Computed values

GaAs (111)A (F-43m) with a CaZn2As2 (0001) (P-3m1) overlayer, fit 2 was studied in r2SCAN+rVV10, where its work of separation equals 0.938 J m-2, its d_min (film–substrate) equals 2.53 Å and its interface dipole Δ equals 0.130 eV.
Within r2SCAN+rVV10, CdAs2O6 (10-10) (P-31m) with an AlF3 (01-12) (R-3c) overlayer is found to have a work of separation of 1.34 J m-2, a d_min (film–substrate) of 1.87 Å and an interface dipole Δ of 1.50 eV.
Within r2SCAN+rVV10, Pm-3m BaZrO3(100) on R3m InSe(0001) is found to have a work of separation of 0.34 J m-2, a d_min (film–substrate) of 3.24 Å and an interface dipole Δ of 0.16 eV.
ZnSe (110) (F-43m) with a CaSnF6 (01-12) (R-3) overlayer was studied in r2SCAN+rVV10, where its work of separation equals 0.419 J m-2, its d_min (film–substrate) equals 2.12 Å and its interface dipole Δ equals -0.815 eV.
ZnS (100) (F-43m) with a CoAl (110) (Pm-3m) overlayer, fit 2 was studied in r2SCAN+rVV10 (remark: this method failed a lab check: work of separation), where its work of separation equals 1.91 J m-2.
Within r2SCAN+rVV10, P63/mmc Os(10-10) on I4/mmm Bi2O2Se(112) (remark: this method failed a lab check: work of separation) is found to have a work of separation of 2.19 J m-2.
Within r2SCAN+rVV10, HfSiO4 (100) (I41/amd) with a PbTi3O7 (001) (P21/m) overlayer is found to have a work of separation of 0.74 J m-2, a d_min (film–substrate) of 2.03 Å and an interface dipole Δ of -1.65 eV.
BaTe (100) (Fm-3m) with an Y2MoO6 (100) (C2/c) overlayer was studied in r2SCAN+rVV10, where its work of separation equals 0.801 J m-2, its d_min (film–substrate) equals 2.57 Å and its interface dipole Δ equals 0.348 eV.
TbMg (111) (Pm-3m) with a PdTe2 (0001) (P-3m1) overlayer was studied in r2SCAN+rVV10, where its work of separation equals 2.86 J m-2, its d_min (film–substrate) equals 2.82 Å and its work function of PdTe2 minus that of TbMg equals 2.12 eV.
Mo2B (101) covered by La (111) was studied in r2SCAN+rVV10, where its work of separation equals 3.36 J m-2, its work of adhesion (capped at twice the metal surface energy) equals 1.70 J m-2, its contact angle θ equals 0 ° and its interfacial distance equals 2.09 Å.
AgAlSe2 (101) (I-42d) with an InGaP2 (100) (P-4m2) [zincblende (110)] overlayer was studied in r2SCAN+rVV10, where its work of separation equals 0.66 J m-2, its d_min (film–substrate) equals 2.41 Å and its interface dipole Δ equals -0.18 eV.
R-3m Sb2Te3(0001) on Ibam SiSe2(100) was studied in r2SCAN+rVV10, where its work of separation equals 0.15 J m-2, its d_min (film–substrate) equals 3.76 Å and its interface dipole Δ equals 0.08 eV.
Ni(111) on Al-ended Ti2AlN(0001) (211 MAX structure) was studied in r2SCAN+rVV10 (remark: this method failed its lab check), where its work of separation equals 4.26 J m-2, its work of adhesion (capped at twice the metal surface energy) equals 4.26 J m-2 and its contact angle θ equals 43 °.
Within r2SCAN+rVV10, RuAs2 (001) (Pnnm) with a ScB2 (0001) (P6/mmm) overlayer (remark: this method failed a lab check: work of separation) is found to have a work of separation of 3.87 J m-2.
GeS (100) (Pnma) with a PdCoO2 (01-15) (R-3m) overlayer was studied in r2SCAN+rVV10 (remark: this method failed a lab check: work of separation), where its work of separation equals 1.77 J m-2.
ZrO2 (101) (P42/nmc) with a Ge2Sb2Te5 (0001) (P-3m1) overlayer was studied in r2SCAN+rVV10, where its work of separation equals 0.33 J m-2, its d_min (film–substrate) equals 3.21 Å and its interface dipole Δ equals -0.12 eV.
InGaSb2 (100) (P-4m2) [zincblende (110)] with a CdSe (110) (F-43m) overlayer, fit 3 was studied in r2SCAN+rVV10, where its work of separation equals 0.49 J m-2, its closest approach of atoms across the junction equals 2.67 Å and its interface dipole Δ equals 0.26 eV.
Mg2Ge (110) (Fm-3m) with a SrCN2 (01-12) (R-3m) overlayer, fit 2 was studied in r2SCAN+rVV10, where its work of separation equals 0.808 J m-2, its d_min (film–substrate) equals 2.08 Å and its interface dipole Δ equals -1.82 eV.
GdVO4 (100) (I41/amd) with a Zr2N2S (0001) (P63/mmc) overlayer was studied in r2SCAN+rVV10, where its work of separation equals 1.08 J m-2, its d_min (film–substrate) equals 2.13 Å and its interface dipole Δ equals 0.162 eV.
N-terminated Ta2N (−12−11) covered by NiAl (110) was studied in r2SCAN+rVV10, where its work of separation equals 3.11 J m-2, its work of adhesion (capped at twice the metal surface energy) equals 3.11 J m-2, its contact angle θ equals 56 ° and its interfacial distance equals 1.31 Å.
Within r2SCAN+rVV10, MgI2 (0001) (P-3m1) with a Ni3Sn4 (001) (C2/m) overlayer (remark: this method failed a lab check: work of separation) is found to have a work of separation of 0.27 J m-2.
RuSi (100) (P213) with a LaTe (100) (Fm-3m) overlayer was studied in r2SCAN+rVV10 (remark: this method failed a lab check: work of separation), where its work of separation equals 2.64 J m-2.
SrZnO2 (001) (Pnma) with a MoSe2 (0001) (P63/mmc) overlayer was studied in r2SCAN+rVV10, where its work of separation equals 0.55 J m-2, its d_min (film–substrate) equals 3.00 Å and its interface dipole Δ equals 0.09 eV.
NbIr3 (110) (Pm-3m) with a Pd4S (100) (P-421c) overlayer was studied in r2SCAN+rVV10, where its work of separation equals 4.45 J m-2, its d_min (film–substrate) equals 2.54 Å and its work function of Pd4S minus that of NbIr3 equals 0.93 eV.